Calculated properties

compound & symmetry & system & functional & remark & result & observed \\
\hline
tristrontium dibismuthide & R$\bar{3}$ & - & HSE06+SOC & - & undoped conductivity σ along lattice vector a divided by scattering time τ at room temperature 0.012 ×10¹⁸ per Ω m s; undoped conductivity σ along lattice vector a divided by scattering time τ at 600 K 0.28 ×10¹⁸ per Ω m s; undoped conductivity σ along lattice vector a divided by scattering time τ at 900 K 0.94 ×10¹⁸ per Ω m s; c-axis electrical conductivity per relaxation time σ/τ of the undoped material at room temperature 0.036 ×10¹⁸ per Ω m s; c-axis electrical conductivity per relaxation time σ/τ of the undoped material at 600 K 0.68 ×10¹⁸ per Ω m s; c-axis electrical conductivity per relaxation time σ/τ of the undoped material at 900 K 2.2 ×10¹⁸ per Ω m s & - \\
Na3OBr & Pm-3m & - & DFT (r2SCAN) & - & modulus of rigidity (G) 25.5 GPa; Young modulus 61.9 GPa; Poisson's ratio ν 0.21; D$_{calc}$ 2.93 g cm⁻³; incompressibility K 36.1 GPa; universal anisotropy factor A$_U$ 0.06 & bulk modulus 58.6 GPa (cubic) \\
O9 Se3 Te1 & Cc & - & r2SCAN shifted to the HSE06 gap & - & n$_∞$ 1.99; high-frequency dielectric constant 3.97; refractive index n (λ = 589 nm) 2.06; Δn(λ → ∞) 0.072; birefringence at a wavelength of 589 nm 0.081; Abbe value 20 & - \\
Au1 In8 La2 & P4/mmm & - & DFT (r2SCAN) & - & per-atom electron population of the occupied In(5s) states 1.2; E$_F$-referenced center of mass of the occupied In 5s partial DOS -5.35 eV; per-atom electron population of the occupied In(5p) states 1.8; E$_F$-referenced center of mass of the occupied In 5p partial DOS -2.94 eV & - \\
Ba1 Mg2 O7 Ti2 & Imm2 & holes in the valence band & HSE06+SOC & - & absolute Seebeck coefficient S(T = 900 K) at doping level N = 1e+18 cm⁻³ 758 μV K⁻¹; absolute Seebeck coefficient S(T = 900 K) at doping level N = 1e+19 cm⁻³ 560 μV K⁻¹; absolute Seebeck coefficient S(T = 900 K) at doping level N = 1e+20 cm⁻³ 362 μV K⁻¹; absolute Seebeck coefficient S(T = 900 K) at doping level N = 1e+21 cm⁻³ 166 μV K⁻¹ & - \\
Br1 H1 Hf1 Se1 & - & neutral selenium monovacancy (V$_{\mathrm{Se}}$) in a sheet, 36-atom cell & HISS & doubtful & electron affinity (EA) 3.90 eV & - \\
Ca3 Cr2 O12 Ti3 & Ia$\bar{3}$d & - & r2SCAN+U & - & modulus of rigidity (G) 69.1 GPa; Young modulus 177 GPa; Poisson's ratio ν 0.28; D$_{calc}$ 3.85 g cm⁻³; incompressibility K 132 GPa; universal anisotropy factor A$_U$ 0.08 & - \\
As1 Ga1 In1 P1 & I2$_1$2$_1$2$_1$ & - & DFT-PBEsol & without LO-TO splitting & maximum zone-center phonon frequency (no LO-TO splitting) 340 cm⁻¹ & - \\
K3 Nb2 O9 Os1 & P4/mmm & - & DFT (r2SCAN) & - & calculated energy band gap 0.68 eV & - \\
Rb2HgSe2 & Ibam & - & r2SCAN+rVV10 & - & energy above the ground-state hull 8 meV atom⁻¹; cohesive energy (E$_{coh}$) 2.56 eV per atom; D$_{calc}$ 5.05 g cm⁻³; ΔH$_f$ (incl. SOC) -1.001 eV per atom & - \\
ferric arsenate & Pmn2$_1$ & (100) surface, 11.6 Å film & DFT-PBEsol & not the ground state & γ$_{surf}$ 0.56 J/m^2 & - \\
crystalline TaN on amorphous HfSiO4 with 2 O/nm² between them & - & - & r2SCAN with HSE06 band edges & a learned potential made the glass; doubtful & Φ$_{Bp}$ 3.137 eV & - \\